Calculated properties

Ti2Si5C7 [#160]
functional: GFN1-xTB (tight binding)
unit cell volume (hexagonal axes, Z = 3): 474.4 Å³

Rb3K3CrCl8 [#12]
functional: r2SCAN+U+rVV10
unit cell volume (Z = 2): 991.2 Å³

Cs4RuO5 [#5]
functional: r²SCAN
unit cell volume: 469.6 Å³
number of atoms in the cell: 20
volume per atom: 23.48 Å³

BaSrTe2 [#166]
functional: r2SCAN+rVV10
unit cell volume (hexagonal axes): 480.2 Å³
number of formula units Z: 3
volume per atom: 40.02 Å³